Computed values

We ran r²SCAN on ordered Ba0.5Sr0.5Ge2 [#71] and found that its distance to the convex hull is 89 meV/atom, its cohesive energy is 3.74 eV atom⁻¹, its electronic density of states at the Fermi level N(EF) is 0.40 per eV per atom, its unenhanced Sommerfeld coefficient γ is 2.82 mJ/(mol K²) and its mass per unit volume is 5.26 g cm⁻³.

We ran r2SCAN+rVV10 on In3Sb2 [P-3m1] and found that its distance to the convex hull is 131 meV/atom, its cohesive energy is 2.74 eV atom⁻¹, its electronic density of states at the Fermi level N(EF) is 0.33 per eV per atom, its unenhanced Sommerfeld coefficient γ is 3.95 mJ/(mol K²), its mass per unit volume is 6.44 g cm⁻³ and its heat of formation with spin-orbit effects included is -0.028 eV atom⁻¹.

We ran r²SCAN on Ag5La6Sb [#71] and found that its distance to the convex hull is 55 meV/atom, its cohesive energy is 3.80 eV atom⁻¹, its electronic density of states at the Fermi level N(EF) is 0.94 per eV per atom, its unenhanced Sommerfeld coefficient γ is 26.6 mJ/(mol K²), its mass per unit volume is 7.30 g cm⁻³ and its heat of formation with spin-orbit effects included is -0.426 eV atom⁻¹.

We ran r²SCAN on Cr3Sn2Se6 [C2/m] and found that its distance to the convex hull is 70 meV/atom, its cohesive energy is 3.55 eV atom⁻¹, its electronic density of states at the Fermi level N(EF) is 0.32 per eV per atom, its unenhanced Sommerfeld coefficient γ is 8.4 mJ/(mol K²), its mass per unit volume is 5.63 g cm⁻³ and its heat of formation with spin-orbit effects included is -0.618 eV atom⁻¹.

When Ni10ZrLa [#47] is calculated with r²SCAN, the distance to the convex hull is 20 meV/atom, the cohesive energy is 4.93 eV atom⁻¹, the electronic density of states at the Fermi level N(EF) is 0.71 per eV per atom, the unenhanced Sommerfeld coefficient γ is 20.2 mJ/(mol K²) and the mass per unit volume is 8.54 g cm⁻³.

We ran r²SCAN on RhHfGe2 [#55] and found that its distance to the convex hull is 48 meV/atom, its cohesive energy is 5.54 eV atom⁻¹, its electronic density of states at the Fermi level N(EF) is 0.53 per eV per atom, its unenhanced Sommerfeld coefficient γ is 4.96 mJ/(mol K²), its mass per unit volume is 10.94 g cm⁻³ and its heat of formation with spin-orbit effects included is -0.650 eV atom⁻¹.

When Zn2Cr3N [#213] is calculated with r²SCAN, the distance to the convex hull is 75 meV/atom, the cohesive energy is 3.30 eV atom⁻¹, the electronic density of states at the Fermi level N(EF) is 0.28 per eV per atom, the unenhanced Sommerfeld coefficient γ is 4.02 mJ/(mol K²) and the mass per unit volume is 6.92 g cm⁻³.

When Sn2Pd2Sc [#59] is calculated with r²SCAN, the distance to the convex hull is 12 meV/atom, the cohesive energy is 4.47 eV atom⁻¹, the electronic density of states at the Fermi level N(EF) is 0.33 per eV per atom, the unenhanced Sommerfeld coefficient γ is 3.85 mJ/(mol K²), the mass per unit volume is 8.11 g cm⁻³ and the heat of formation with spin-orbit effects included is -0.712 eV atom⁻¹.